Computed values

Crystal; Space group; Method; Result
MgPt9Al2; P4/mmm; r2SCAN; "Fermi-level DOS projected onto Pt 5d orbitals (per eV per Pt atom) 0.82; Fermi-level DOS projected onto Al 3p orbitals (per eV per Al atom) 0.10"
Ca4Pt2Cu; R-3m; r2SCAN; "Fermi-level DOS projected onto Ca 3d orbitals (per eV per Ca atom) 0.28; Fermi-level DOS projected onto Pt 5d orbitals (per eV per Pt atom) 0.097; Fermi-level DOS projected onto Cu 3d orbitals (per eV per Cu atom) 0.019"
CaMgGa6; Pmm2; r2SCAN; "Fermi-level DOS projected onto Ca 3d orbitals (per eV per Ca atom) 0.33; Fermi-level DOS projected onto Ga 4s orbitals (per eV per Ga atom) 0.073; Fermi-level DOS projected onto Ga 4p orbitals (per eV per Ga atom) 0.24"
Y3RhIrPtZn3; P-6; r2SCAN; "Fermi-level DOS projected onto Y 4d orbitals (per eV per Y atom) 0.77; Fermi-level DOS projected onto Rh 4d orbitals (per eV per Rh atom) 0.34; Fermi-level DOS projected onto Ir 5d orbitals (per eV per Ir atom) 0.33; Fermi-level DOS projected onto Pt 5d orbitals (per eV per Pt atom) 0.19; Fermi-level DOS projected onto Zn 3d orbitals (per eV per Zn atom) 0.011"
As2 Cs3; C2/c, monoclinic; r2SCAN+rVV10; "Fermi-level DOS projected onto As 4s orbitals (per eV per As atom) 0.001; Fermi-level DOS projected onto As 4p orbitals (per eV per As atom) 0.98"
Sr3ZnGe2; Pnma; r2SCAN; "Fermi-level DOS projected onto Sr 4d orbitals (per eV per Sr atom) 0.35; Fermi-level DOS projected onto Zn 3d orbitals (per eV per Zn atom) 0.006; Fermi-level DOS projected onto Ge 4s orbitals (per eV per Ge atom) 0.007; Fermi-level DOS projected onto Ge 4p orbitals (per eV per Ge atom) 0.25"
Ge2 S3 Sc6 Si1; C2/m, monoclinic; r2SCAN; "Fermi-level DOS projected onto Sc 3d orbitals (per eV per Sc atom) 0.28; Fermi-level DOS projected onto Ge 4s orbitals (per eV per Ge atom) 0.001; Fermi-level DOS projected onto Ge 4p orbitals (per eV per Ge atom) 0.26; Fermi-level DOS projected onto Si 3p orbitals (per eV per Si atom) 0.25; Fermi-level DOS projected onto S 3p orbitals (per eV per S atom) 0.044"
Pt2NiGe; Fmmm; r2SCAN; "Fermi-level DOS projected onto Pt 5d orbitals (per eV per Pt atom) 0.22; Fermi-level DOS projected onto Ni 3d orbitals (per eV per Ni atom) 0.44; Fermi-level DOS projected onto Ge 4s orbitals (per eV per Ge atom) 0.020; Fermi-level DOS projected onto Ge 4p orbitals (per eV per Ge atom) 0.070"
ZrP2; P4/nmm; r2SCAN; "Fermi-level DOS projected onto Zr 4d orbitals (per eV per Zr atom) 0.25; Fermi-level DOS projected onto P 3p orbitals (per eV per P atom) 0.28"
Mn1 Ni1 Sb2; P3̄m1, trigonal; r2SCAN; "Fermi-level DOS projected onto Mn 3d orbitals (per eV per Mn atom) 0.55; Fermi-level DOS projected onto Ni 3d orbitals (per eV per Ni atom) 0.65; Fermi-level DOS projected onto Sb 5s orbitals (per eV per Sb atom) 0.060; Fermi-level DOS projected onto Sb 5p orbitals (per eV per Sb atom) 0.40"
Ge2 Ni1 Sc2; P4/mbm, tetragonal; r2SCAN; "Fermi-level DOS projected onto Sc 3d orbitals (per eV per Sc atom) 0.61; Fermi-level DOS projected onto Ni 3d orbitals (per eV per Ni atom) 0.50; Fermi-level DOS projected onto Ge 4s orbitals (per eV per Ge atom) 0.025; Fermi-level DOS projected onto Ge 4p orbitals (per eV per Ge atom) 0.14"
Mg1 Pt1 Zn1; Amm2, orthorhombic; r2SCAN; "Fermi-level DOS projected onto Pt 5d orbitals (per eV per Pt atom) 0.14; Fermi-level DOS projected onto Zn 3d orbitals (per eV per Zn atom) 0.006"
Ga2 Pd6 Sb1; P6̄2m, hexagonal; r2SCAN; "Fermi-level DOS projected onto Pd 4d orbitals (per eV per Pd atom) 0.22; Fermi-level DOS projected onto Ga 4s orbitals (per eV per Ga atom) 0.096; Fermi-level DOS projected onto Ga 4p orbitals (per eV per Ga atom) 0.32; Fermi-level DOS projected onto Sb 5s orbitals (per eV per Sb atom) 0.078; Fermi-level DOS projected onto Sb 5p orbitals (per eV per Sb atom) 0.50"
Ru3 Sc2 W1; P3̄m1, trigonal; r2SCAN; "Fermi-level DOS projected onto Sc 3d orbitals (per eV per Sc atom) 0.12; Fermi-level DOS projected onto W 5d orbitals (per eV per W atom) 0.35; Fermi-level DOS projected onto Ru 4d orbitals (per eV per Ru atom) 0.15"
In3 Mg2 Sn4; C2/m, monoclinic; r2SCAN; "Fermi-level DOS projected onto In 5s orbitals (per eV per In atom) 0.10; Fermi-level DOS projected onto In 5p orbitals (per eV per In atom) 0.21; Fermi-level DOS projected onto Sn 5s orbitals (per eV per Sn atom) 0.057; Fermi-level DOS projected onto Sn 5p orbitals (per eV per Sn atom) 0.41"
Zr2Ti4C3S3; C2/c; r2SCAN; "Fermi-level DOS projected onto Zr 4d orbitals (per eV per Zr atom) 0.29; Fermi-level DOS projected onto Ti 3d orbitals (per eV per Ti atom) 0.48; Fermi-level DOS projected onto C 2p orbitals (per eV per C atom) 0.025; Fermi-level DOS projected onto S 3p orbitals (per eV per S atom) 0.028"